First-principles data

Within DFT (r2SCAN), AlGa3Ni4 [R3, rhombohedral] is found to have a bare conduction-electron plasma energy E_p of 3.16 eV, a lowest bare plasma energy over all polarisations of 3.10 eV, a lowest plasmon energy ħω_pl of 17.84 eV, a solar absorptance α_s (opaque) of 44 %, a light transmittance τ_v of a 10 nm layer of 20 % and a hyperbolic spectral bandwidth Δ(ħω) of 0.00 eV. SnRh3Mg2 [Cmmm, orthorhombic] was studied in DFT (r2SCAN), where its bare conduction-electron plasma energy E_p equals 4.63 eV, its lowest bare plasma energy over all polarisations equals 4.55 eV, its lowest plasmon energy ħω_pl equals 17.36 eV, its localized surface plasmon resonance quality factor −ε_1/ε_2 at 633 nm equals 0.11, its solar absorptance α_s (opaque) equals 43 % and its light transmittance τ_v of a 10 nm layer equals 26 %. Within DFT (r2SCAN), Ru4Ti5Hf [P4/mmm, tetragonal] is found to have a bare conduction-electron plasma energy E_p of 3.44 eV, a lowest bare plasma energy over all polarisations of 2.51 eV, a lowest plasmon energy ħω_pl of 10.89 eV, a solar absorptance α_s (opaque) of 42 %, a light transmittance τ_v of a 10 nm layer of 13 % and a hyperbolic spectral bandwidth Δ(ħω) of 0.00 eV. Within DFT (r2SCAN), Pt3PdY4 [Pmm2, orthorhombic] is found to have a bare conduction-electron plasma energy E_p of 4.53 eV, a lowest bare plasma energy over all polarisations of 3.22 eV, a lowest plasmon energy ħω_pl of 11.89 eV, a solar absorptance α_s (opaque) of 44 %, a light transmittance τ_v of a 10 nm layer of 31 % and a hyperbolic spectral bandwidth Δ(ħω) of 0.00 eV. Ga2InIr2NiZr3 [Amm2, orthorhombic] was studied in DFT (r2SCAN), where its bare conduction-electron plasma energy E_p equals 2.67 eV, its lowest bare plasma energy over all polarisations equals 1.14 eV, its lowest plasmon energy ħω_pl equals 15.59 eV, its solar absorptance α_s (opaque) equals 45 %, its light transmittance τ_v of a 10 nm layer equals 20 % and its hyperbolic spectral bandwidth Δ(ħω) equals 0.13 eV. Zn2PdCa [Cmcm, orthorhombic] was studied in DFT (r2SCAN), where its bare conduction-electron plasma energy E_p equals 5.10 eV, its lowest bare plasma energy over all polarisations equals 3.84 eV, its lowest plasmon energy ħω_pl equals 11.06 eV, its localized surface plasmon resonance quality factor −ε_1/ε_2 at 633 nm equals 1.1, its solar absorptance α_s (opaque) equals 27 % and its light transmittance τ_v of a 10 nm layer equals 33 %. VCrPt2 [P4/mmm] was studied in DFT (r2SCAN), where its bare conduction-electron plasma energy E_p equals 4.80 eV, its lowest bare plasma energy over all polarisations equals 4.55 eV, its lowest plasmon energy ħω_pl equals 11.47 eV, its solar absorptance α_s (opaque) equals 40 %, its light transmittance τ_v of a 10 nm layer equals 13 % and its hyperbolic spectral bandwidth Δ(ħω) equals 0.00 eV. Within DFT (r2SCAN), ZrAuIn2 [P4/mmm] is found to have a bare conduction-electron plasma energy E_p of 4.63 eV, a lowest bare plasma energy over all polarisations of 4.47 eV, a lowest plasmon energy ħω_pl of 12.80 eV, a solar absorptance α_s (opaque) of 46 %, a light transmittance τ_v of a 10 nm layer of 19 % and a hyperbolic spectral bandwidth Δ(ħω) of 0.00 eV.